First-principles data

According to r2SCAN, LaYAu2Si2 in P-3m1 has a N_5d(E_F) of La in states/(eV·La atom) of 0.82, a N_4f(E_F) of La in states/(eV·La atom) of 0.042, a N_4d(E_F) of Y in states/(eV·Y atom) of 0.53, a N_5d(E_F) of Au in states/(eV·Au atom) of 0.048 and a N_3p(E_F) of Si in states/(eV·Si atom) of 0.17.
According to r2SCAN, CaPdAgSn in F-43m has a N_3d(E_F) of Ca in states/(eV·Ca atom) of 0.33, a N_4d(E_F) of Pd in states/(eV·Pd atom) of 0.27, a N_4d(E_F) of Ag in states/(eV·Ag atom) of 0.060, a N_5s(E_F) of Sn in states/(eV·Sn atom) of 0.040 and a N_5p(E_F) of Sn in states/(eV·Sn atom) of 0.65.
According to r2SCAN, Pt8Cu3B2 in C2/m has a N_5d(E_F) of Pt in states/(eV·Pt atom) of 0.41, a N_3d(E_F) of Cu in states/(eV·Cu atom) of 0.20 and a N_2p(E_F) of B in states/(eV·B atom) of 0.13.
At the r2SCAN level, LaPd2Au in Pmma shows a N_5d(E_F) of La in states/(eV·La atom) of 0.38, a N_4f(E_F) of La in states/(eV·La atom) of 0.046, a N_4d(E_F) of Pd in states/(eV·Pd atom) of 0.098 and a N_5d(E_F) of Au in states/(eV·Au atom) of 0.037.
According to r2SCAN, Au6Zn8Sn in R-3 has a N_5d(E_F) of Au in states/(eV·Au atom) of 0.049, a N_3d(E_F) of Zn in states/(eV·Zn atom) of 0.005, a N_5s(E_F) of Sn in states/(eV·Sn atom) of 0.047 and a N_5p(E_F) of Sn in states/(eV·Sn atom) of 0.47.
At the r2SCAN level, Rb6(AsF6)F6 in R-3 shows a N_4s(E_F) of As in states/(eV·As atom) of 0.00, a N_4p(E_F) of As in states/(eV·As atom) of 0.001 and a N_2p(E_F) of F in states/(eV·F atom) of 0.93.
According to r2SCAN, Hf2Nb2Rh in I4/mmm has a N_5d(E_F) of Hf in states/(eV·Hf atom) of 0.77, a N_4d(E_F) of Nb in states/(eV·Nb atom) of 1.03 and a N_4d(E_F) of Rh in states/(eV·Rh atom) of 0.39.
According to r2SCAN, Y2Ir2Cu in Immm has a N_4d(E_F) of Y in states/(eV·Y atom) of 0.42, a N_5d(E_F) of Ir in states/(eV·Ir atom) of 0.54 and a N_3d(E_F) of Cu in states/(eV·Cu atom) of 0.22.
At the r²SCAN+rVV10 level, SrSb3Se6 in P21/m shows a N_4d(E_F) of Sr in states/(eV·Sr atom) of 0.084, a N_5s(E_F) of Sb in states/(eV·Sb atom) of 0.17, a N_5p(E_F) of Sb in states/(eV·Sb atom) of 0.063 and a N_4p(E_F) of Se in states/(eV·Se atom) of 0.36.
According to r2SCAN, La5Cu2Ag in I4/mcm has a N_5d(E_F) of La in states/(eV·La atom) of 1.29, a N_4f(E_F) of La in states/(eV·La atom) of 0.13, a N_3d(E_F) of Cu in states/(eV·Cu atom) of 0.11 and a N_4d(E_F) of Ag in states/(eV·Ag atom) of 0.066.
According to r2SCAN, Pt2Ag3Zn4 in C2/m has a N_5d(E_F) of Pt in states/(eV·Pt atom) of 0.17, a N_4d(E_F) of Ag in states/(eV·Ag atom) of 0.041 and a N_3d(E_F) of Zn in states/(eV·Zn atom) of 0.006.
At the r2SCAN level, YIrSi2 in Immm shows a N_4d(E_F) of Y in states/(eV·Y atom) of 0.43, a N_5d(E_F) of Ir in states/(eV·Ir atom) of 0.30 and a N_3p(E_F) of Si in states/(eV·Si atom) of 0.21.
At the r2SCAN level, NbWPt14 in P4/mmm shows a N_4d(E_F) of Nb in states/(eV·Nb atom) of 0.36, a N_5d(E_F) of W in states/(eV·W atom) of 0.79 and a N_5d(E_F) of Pt in states/(eV·Pt atom) of 0.74.
At the r²SCAN+rVV10 level, Tl3Ce3InS8 in R-3m shows a N_3p(E_F) of S in states/(eV·S atom) of 0.006.
At the r2SCAN level, Ta2VPtN in P4/mmm shows a N_5d(E_F) of Ta in states/(eV·Ta atom) of 0.74, a N_3d(E_F) of V in states/(eV·V atom) of 0.54, a N_5d(E_F) of Pt in states/(eV·Pt atom) of 0.28 and a N_2p(E_F) of N in states/(eV·N atom) of 0.12.
At the r2SCAN level, Mg2Co3Ga4 in Fmmm shows a N_3d(E_F) of Co in states/(eV·Co atom) of 0.50, a N_4s(E_F) of Ga in states/(eV·Ga atom) of 0.054 and a N_4p(E_F) of Ga in states/(eV·Ga atom) of 0.26.
According to r2SCAN, Ni12B5As in Immm has a N_3d(E_F) of Ni in states/(eV·Ni atom) of 0.58, a N_2p(E_F) of B in states/(eV·B atom) of 0.23, a N_4s(E_F) of As in states/(eV·As atom) of 0.040 and a N_4p(E_F) of As in states/(eV·As atom) of 0.44.
According to r2SCAN, MnNi4Al3 in R-3m has a N_3d(E_F) of Mn in states/(eV·Mn atom) of 0.39, a N_3d(E_F) of Ni in states/(eV·Ni atom) of 0.65 and a N_3p(E_F) of Al in states/(eV·Al atom) of 0.29.
At the r²SCAN+rVV10 level, Tl2CeU2S6 in C2/m shows a N_3p(E_F) of S in states/(eV·S atom) of 0.040.
At the r2SCAN level, W6Mo5Fe in P-1 shows a N_5d(E_F) of W in states/(eV·W atom) of 0.31, a N_4d(E_F) of Mo in states/(eV·Mo atom) of 0.37 and a N_3d(E_F) of Fe in states/(eV·Fe atom) of 0.43.
According to r2SCAN, Pt4Au in R-3m has a N_5d(E_F) of Pt in states/(eV·Pt atom) of 1.70 and a N_5d(E_F) of Au in states/(eV·Au atom) of 0.24.
At the r2SCAN level, Ba2AgAu3Zn4 in P-4m2 shows a N_5d(E_F) of Ba in states/(eV·Ba atom) of 0.66, a N_4d(E_F) of Ag in states/(eV·Ag atom) of 0.031, a N_5d(E_F) of Au in states/(eV·Au atom) of 0.051 and a N_3d(E_F) of Zn in states/(eV·Zn atom) of 0.004.
At the r2SCAN level, CaPd14Bi in P4/mmm shows a N_3d(E_F) of Ca in states/(eV·Ca atom) of 0.11, a N_4d(E_F) of Pd in states/(eV·Pd atom) of 1.15, a N_6s(E_F) of Bi in states/(eV·Bi atom) of 0.10 and a N_6p(E_F) of Bi in states/(eV·Bi atom) of 0.39.
According to r2SCAN, La4CTe in C2/c has a N_5d(E_F) of La in states/(eV·La atom) of 0.80, a N_4f(E_F) of La in states/(eV·La atom) of 0.073, a N_2p(E_F) of C in states/(eV·C atom) of 0.13, a N_5s(E_F) of Te in states/(eV·Te atom) of 0.016 and a N_5p(E_F) of Te in states/(eV·Te atom) of 0.064.